Calculated properties

Zn3BeSe4 (I-42m), Al on Zn's site, site 4d at 0 0.5 0.25; HSE06 hybrid DFT; transition level above valence band (+1/0) 2.95 eV; transition level below conduction band (+1/0) 0.03 eV
clinopyroxene magnesium metagermanate (C2/c, #15), iron on the magnesium site, 4e (0, 0.09, 0.25); r2SCAN with HSE06 band edges; transition level above valence band (+1/0) 2.94 eV; transition level below conduction band (+1/0) 1.65 eV
WO8P2 (C2/m, #12), nitrogen on the oxygen site, 4i site at (0.37, 0, 0.19); r2SCAN+rVV10 with HSE06 band edges; transition level above valence band (+1/0) 0.79 eV; transition level below conduction band (+1/0) 2.80 eV; transition level above valence band (0/-1) 1.70 eV; transition level below conduction band (0/-1) 1.89 eV
lithium scandate (I4_1/amd, #141), carbon on the oxygen site; r2SCAN with HSE06 band edges; transition level above valence band (+1/0) 2.70 eV; transition level below conduction band (+1/0) 3.06 eV; transition level above valence band (0/-1) 3.20 eV; transition level below conduction band (0/-1) 2.55 eV; transition level above valence band (-1/-2) 3.77 eV; transition level below conduction band (-1/-2) 1.98 eV
TlLiS (P4/nmm, #129), sulfur-on-thallium antisite defect; DD-RSH-CAM; transition level above valence band (+1/-1) 0.76 eV; transition level below conduction band (+1/-1) 0.97 eV
cubic hafnium(IV) nitride, cerium on the hafnium site; HSE06 hybrid DFT; transition level above valence band (0/-1) 1.90 eV; transition level below conduction band (0/-1) 0.05 eV
monoclinic HfO2 (P21/c), Sc on Hf's site next to interstitial F; HSE06 hybrid DFT (remark: the host may rearrange around Sc_Hf–F_i(-1); Sc_Hf–F_i can rearrange into a lower defect); transition level above valence band (-1/-2) 1.62 eV; transition level below conduction band (-1/-2) 4.07 eV
La3Ba4F17 (P1, #1), zirconium on the lanthanum site, on the 1a site, fractional coordinates 0.2, 0.89, 0.35; HSE06 hybrid DFT; transition level above valence band (+1/0) 6.44 eV; transition level below conduction band (+1/0) 1.84 eV; transition level above valence band (-2/-3) 7.92 eV; transition level below conduction band (-2/-3) 0.36 eV
La2Ti2SiO9 (C2/m), Mg on La's site, site 4i at 0.11 0 0.69; DD-RSH-CAM (remark: further charges may be stable); transition level above valence band (0/-1) 1.65 eV; transition level below conduction band (0/-1) 3.89 eV
zinc-blende InSb (F-43m), In vacancy; r2SCAN+rVV10 with HSE06 band edges (remark: further charges may be stable); transition level above valence band (+1/-3) 0.32 eV; transition level below conduction band (+1/-3) 0.05 eV
Pb2Ti3O8 (C2/m), Tl on Pb's site; DD-RSH-CAM; transition level above valence band (+1/-1) 1.26 eV; transition level below conduction band (+1/-1) 2.41 eV
Zn4P6ON12 (I-43m), N on O's site; DD-RSH-CAM (remark: further charges may be stable); transition level above valence band (0/-1) 1.55 eV; transition level below conduction band (0/-1) 4.14 eV